DFT results

At the r2SCAN meta-GGA level, Ag₅SbS₄ (space group C2/m) (uniaxial strain ε = +1% along [100]) shows a longest S–neighbour distance in the first coordination sphere of 2.927 angstrom and a mean lateral strain ε_lat of -0.409 %.